Computed values

crystal	space group	case	method	remark	result
BaSr2Pd9	R-3m	-	r²SCAN	-	shear modulus G 34.2 GPa; Young's modulus (Y) 92.1 GPa; Poisson ratio 0.35; D_calc 8.93 g cm⁻³; modulus of hydrostatic compression 101 GPa; universal anisotropy index (5G_V/GR + KV/KR − 6) 0.28
Mg4In15Sn	P4/mmm	-	r²SCAN	-	heat of formation 0.0 eV/atom
Al2 Mg1 Rh3 (001) surface	P4/mmm	top layer Rh, then Al	r²SCAN	-	workfunction 4.1 eV
Br3 Cl1 H2 Sc2	P3m1	-	rVV10	-	V/N 19 Å3/atom
Ge1 Nb2 Zr1	Cmcm	-	r²SCAN	-	⟨q_Bader⟩(Zr) 1.35 e; ⟨q_Bader⟩(Nb) 0.19 e; ⟨q_Bader⟩(Ge) -1.72 e
P21212 Pd7Se4(010) on P-3m1 BaMg2P2(10-11)	-	-	r2SCAN+rVV10	this method failed a lab check: work of separation	work of separation 1.81 J m-2
Rb3CeY2O6	C2/m	-	r2SCAN+U shifted to the HSE06 gap	-	n(589 nm, E ⊥ ab) 1.82; refractive index n along [010] at λ = 589 nm 1.88; n (E ∥ a, λ = 589 nm) 1.88
Ca1 Ga1 Rh2 Si1 (100) surface	P4/nmm	film thickness 8.2 Å	SOGGA	doubtful: it includes the strain energy of another functional's geometry	surface energy σ 1.6 J m-2
MgInMoF6	P-31c	-	r2SCAN+U	-	Bader volume averaged over Mg sites 4.5 Å^3; Bader volume averaged over In sites 31.0 Å^3; Bader volume averaged over Mo sites 13.4 Å^3; Bader volume averaged over F sites 16.3 Å^3
Al1 Cu1 S1 Te1	I2_12_12_1	-	r2SCAN + SOC	The undoped crystal's own electrons and holes change the coefficient by 10 μV/K or more up to 10¹⁸ per cm³ at 900 K, and the second set's often at heavier doping and lower temperature too. Those values hang on the gap, and on giving electrons and holes the same relaxation time. r2SCAN usually makes a gap too narrow. HSE06 gives these bands a gap of 1.65 eV	thermopower S (undoped, a direction, 600 K) -412 μV K⁻¹; thermopower S (undoped, a direction, 900 K) -288 μV K⁻¹; Sb (undoped, 600 K) -486 μV K⁻¹; Sb (undoped, 900 K) -335 μV K⁻¹; intrinsic Scc(600 K) -778 μV K⁻¹; intrinsic Scc(900 K) -558 μV K⁻¹
C24H32CuN8O4S2	P-1	-	r2SCAN+rVV10	-	Bader volume averaged over N sites 13.7 Å^3; Bader volume averaged over H sites 5.9 Å^3; Bader volume averaged over Cu sites 9.6 Å^3; Bader volume averaged over C sites 9.0 Å^3; Bader volume averaged over O sites 16.3 Å^3; Bader volume averaged over S sites 32.2 Å^3
CSbO3	R-3m	-	HSE06+D3	-	V/N 13 Å3/atom
In2Cr3O8	C2/m	-	r2SCAN+U	-	log-log slope of magnetic moment versus volume 0.36; modulus of hydrostatic compression 185 GPa
Al2 Br8 Ga1 K1	R-3	-	r2SCAN+rVV10	-	EFG tensor eigenvalue Vzz for K -0.54 ×10²¹ V/m²; (Vxx − Vyy)/Vzz at the K site 0.00; absolute value of the nuclear quadrupole coupling constant of potassium 0.783 MHz; highest-frequency K NQR line 0.392 MHz; EFG tensor eigenvalue Vzz for Ga -0.128 ×10²¹ V/m²; (Vxx − Vyy)/Vzz at the Ga site 0.00
Ca1 Hf1 Zn1	P4/nmm	-	r²SCAN	-	absolute value of the nuclear quadrupole coupling constant of hafnium 1505 MHz; highest-frequency Hf NQR line 322 MHz; EFG tensor eigenvalue Vzz for Zn -1.09 ×10²¹ V/m²; (Vxx − Vyy)/Vzz at the Zn site 0.00; absolute value of the nuclear quadrupole coupling constant of zinc 3.20 MHz; highest-frequency Zn NQR line 0.961 MHz
calcite-type InBO3	-	-	r²SCAN	-	specific heat capacity at room temperature 0.460 kJ/(kg K)